[r2SCAN] ordered In0.875Al0.125P in F-43m, no. 216: total magnetic moment per atom = 0.00 μ_B/atom
[r2SCAN] polar orthorhombic hafnia in Pca21, no. 29, neutral V(Hf) defect, in the hafnium-rich limit: total magnetic moment change ΔM = 0.0 μ_B